Computed values

GdTcRhSi2 in I-4m2, #119 by r²SCAN -> net spin moment 1.5 μB per atom
RbBiCl6 in R-3m, #166 by r²SCAN -> ΔH_f -1.1 eV per atom
KYP2Se6 in P212121, #19 by r²SCAN+rVV10 -> energy above hull (E_hull) 0.0 meV/atom, cohesive energy of the solid 3.80 eV per atom, density 4.09 g/cc
Ba6SnNb4O18 in R-3m, #166, F at the O position (F_O), Wyckoff position 18h (0.16, 0.84, 0.53) by r²SCAN with HSE06 band edges (remark: further charges may be stable) -> (+1/0) defect level above the top of the valence band 3.94 eV
V5Ru4Ir in P4/mmm, #123 by r²SCAN -> volume-normalised absorption cross-section of a small spherical particle in water over 400–700 nm 7.0 μm²/μm³, volume-normalised absorption cross-section of a small spherical particle in water over 700–1350 nm 3.4 μm²/μm³
B1 LaN by HSE06 -> high-frequency dielectric constant ε_∞ 9.43, n 3.07, refractive index anisotropy (Δn) 0.000, sub-bandgap reflectance 0.259, electronic polarizability 6.57 Å³ per formula unit
V2GaAl2 in C2/c, #15 by r²SCAN (remark: metallic, and in good metals electrons carry most of the heat) -> Pugh ratio (K/G) 1.96, longitudinal sound velocity v_L 6.04 km/s, transverse acoustic velocity 3.33 km/s, average speed of sound 3.71 km/s, Θ_D 451 K, glass limit of κ_lat 1.2 W/m-K
KNdTe2 (10-14) [R-3m]/LaOBr (001) [P4/nmm] interface by r²SCAN+rVV10 with HSE06 band edges (remark: 4f levels left out) -> valence band offset ΔE_v (positive if lower in the substrate) 3.22 eV, conduction band offset ΔE_c (positive if lower in the substrate) -0.213 eV
PbTaS2 in P63/mmc, #194 by r²SCAN, for the best-conducting or the mean polarisation (remark: above a zero of ε1 at 1.85 eV that is too damped to count) -> lowest plasmon resonance energy (max-conductivity or avg. polarization) 18.86 eV
Ca3Pt4Al7 in C2/m, #12 by r²SCAN -> ħω_p 3.80 eV, rms band velocity at the Fermi level 5.30 ×10⁵ m/s, resistivity–mean free path product (ρλ) 19.4 ×10⁻¹⁶ Ω m², smallest intraband plasma frequency 2.62 eV, maximum plasma energy ħω_p 4.95 eV, ρ × λ (best axis) 11.9 ×10⁻¹⁶ Ω m²
Sn3S4 in C2/m by r²SCAN + SOC (remark: The undoped crystal's own electrons and holes change the coefficient by 10 μV/K or more up to 10¹⁸ per cm³ at 600 K and up to 10¹⁹ at 900 K, and the second set's often at heavier doping and lower temperature too. Those values, of which some even have their sign reversed, hang on the gap, and on giving electrons and holes the same relaxation time. r2SCAN usually makes a gap too narrow. HSE06 gives these bands a gap of 0.73 eV) -> intrinsic σ/τ at 300 K 0.00018 ×10¹⁸ per Ω m s, intrinsic σ/τ at 600 K 0.046 ×10¹⁸ per Ω m s, intrinsic σ/τ at 900 K 0.40 ×10¹⁸ per Ω m s
C24H19NO5S in P1, #1 by r²SCAN+rVV10 -> hole eff. mass (a direction) 4.8 m_0
Cu2Se3O6 in P-1, #2 by r²SCAN+rVV10 -> Se–O nearest-neighbor distance 1.69 angstrom, Cu–O nearest-neighbor distance 1.91 angstrom
InAl2B2Sb4P in Imm2, on the lattice of InAl2B2Sb4As by LAK -> hole eff. mass (directional harmonic avg.) 0.187 m_0
SrCd2Ga2 in I4/mmm, #139 by r²SCAN -> Sr 4d PDOS at E_F (states/eV/Sr atom) 0.35, Cd 4d PDOS at E_F (states/eV/Cd atom) 0.014, Ga 4s PDOS at E_F (states/eV/Ga atom) 0.036, Ga 4p PDOS at E_F (states/eV/Ga atom) 0.48
YAg2Zn2 in I4/mmm, #139, +2.4% biaxial (110) strain at constant perpendicular cell length by PBEsol -> lowest ω_opt(Γ) (< 0 if imaginary) 88.26 cm^-1
anti-Ruddlesden–Popper Ca4As2O in I4/mmm, #139 by r²SCAN -> effective mass of conduction electrons within the a–b plane 0.24 m_0, electron effective mass m_e* along the c direction 1.1 m_0
FrLiHgTeSe in C2221, #20 by r²SCAN -> average distance from Te to its 4 nearest neighbors 2.887 angstrom
P2Se7 in P-1, #2 by r²SCAN+rVV10 -> elastic tensor component C44 10.8 GPa, elastic tensor component C55 10.5 GPa, elastic tensor component C66 11.0 GPa, elastic tensor component C14 -1.8 GPa, elastic tensor component C15 0.4 GPa, elastic tensor component C16 3.8 GPa
Mg3Nb6O11 in P-3m1, #164, C at the O position (C_O), 3f site at (0.5, 0, 0.5), at the chemical potential limit giving the lowest defect formation energy by r²SCAN with HSE06 band edges (remark: further charges may be stable) -> formation energy (E_F = E_g/2) 2.08 eV
AgMgInF6 in P42nm, holes by r²SCAN + SOC (remark: The holes are so heavy that they may hop rather than move in bands, which the calculation assumes) -> thermopower S with 1e+18 carriers/cm³ at 600 K 834 μV K⁻¹, thermopower S with 1e+19 carriers/cm³ at 600 K 635 μV K⁻¹, thermopower S with 1e+20 carriers/cm³ at 600 K 436 μV K⁻¹, thermopower S with 1e+21 carriers/cm³ at 600 K 234 μV K⁻¹
ZnSiN2 (010) [Pna21]/TeO3 (01-12) [R-3c] by r²SCAN+rVV10 -> ideal work of separation 3.16 J/m^2, d_min (film–substrate) 1.66 angstrom, interfacial dipole shift -2.94 eV
Si0.84Zr0.16O0.3N1.13 glass by r²SCAN+rVV10 (remark: a learned potential made the glass) -> Cahill–Pohl κ_min at 300 K 1.4 W/m-K, glass-limit thermal conductivity from Cahill's formula for T ≫ Θ_D 1.9 W/m-K, P-wave velocity V_P 8.47 km/s, shear wave velocity 4.76 km/s
fluorite CaF2, defect pair of Y at the Ca position and a vacant F site (Y_Ca–Va_F) by PBE0 -> (+2/+1) defect level above the top of the valence band 7.38 eV, (+1/0) defect level above the top of the valence band 8.07 eV, (0/-1) defect level above the top of the valence band 9.55 eV